{"formula": "Al6Ni3CoRu2", "sg": "P3m1, no. 156", "case": "point defect V_Co^{0}, 48-atom host supercell", "xc": "DFT-PBEsol", "electronic DOS in a window of about ±0.4 eV centered on the Fermi energy [states/eV per atom]": 0.487}